{"formula": "Wadsley–Roth Nb12WO33", "xc": "r²SCAN", "cell volume per atom [A^3/atom]": 13.9}
{"formula": "Sm2O2(CN2)", "sg": "P-3m1", "case": "n-type conduction", "xc": "HSE", "peak thermoelectric power factor per relaxation time at 300 K for a thermopower magnitude of 100 μV/K or more [×10¹⁰ W/(m K² s)]": 4.4}
{"formula": "C26H20N4O18Tb2", "sg": "P-1", "xc": "r2SCAN+rVV10", "remark": "4f levels left out", "energy above the convex hull [meV per atom]": 280, "ρ [g/cm^3]": 2.38}
{"formula": "CaRh2In5", "sg": "Immm", "xc": "r²SCAN", "formation enthalpy [eV atom⁻¹]": -0.45}
{"formula": "ordered GaSe0.75S0.25", "sg": "P6_3mc", "case": "vacancy on the Se sublattice, Wyckoff position 2a (0, 0, 0.36)", "xc": "r2SCAN+rVV10 with HSE06 band edges", "zero-phonon line for hole capture in charge state -1 [eV]": 1.25, "Franck–Condon shift for hole capture at charge -1 [eV]": 0.40, "avg. phonon energy (h⁺ capture at q = -1) [meV]": 19, "Huang–Rhys factor S (lower bound, hole capture, q = -1)": 20.6, "classical barrier ΔEb for non-radiative hole capture in the -1 charge state [eV]": 0.46, "peak emission energy Eem for hole capture at charge -1 (if radiative) [eV]": 0.85}
{"formula": "AcReH9", "sg": "P63/mmc", "xc": "r²SCAN", "D(EF) [per eV per atom]": 0.13}
{"formula": "Cr5Te6Se2", "sg": "C2/m", "xc": "r²SCAN", "magnetisation μ0M [T]": 0.52, "P(EF) [%]": 57}
{"formula": "Ca3Ru2Ge4", "sg": "C2/m", "xc": "r²SCAN", "real part of the dielectric constant at a wavelength of 633 nm": 2.3, "absorptive part ε2 of the complex permittivity for 633 nm light": 14}